First-principles data

## CsRb2LuF6 (space group Fm-3m)
r2SCAN results
unit cell volume (40 atoms): 936.0 Å³

## CsCl-type SrSe (space group Pm-3m)
PBEsol results
conventional cell volume: 52.90 Å³
number of atoms in the cell: 2
volume per atom: 26.45 Å³

## rhombohedral Rb4AgH5 (space group R-3m)
SevenNet-0 (machine-learned potential) results
unit cell volume (hexagonal axes): 695.5 Å³
number of atoms in the cell: 30

## NbNiAl (space group F-43m)
r2SCAN results
volume of the unit cell (12 atoms): 189.7 Å³